DFT results

compound  symmetry  method  energy above hull (E<sub>hull</sub>) [meV/atom]  energy of cohesion [eV/atom]  density of states at the Fermi level [per eV per atom]  Sommerfeld parameter γ from the bare DOS at E<sub>F</sub> [mJ/(mol K²)]  ρ [g/cm³]  formation enthalpy with spin-orbit coupling [eV/atom]
HfAu3  Pmmn  DFT-r2SCAN  0.0  4.66  0.41  3.88  17.78  -0.533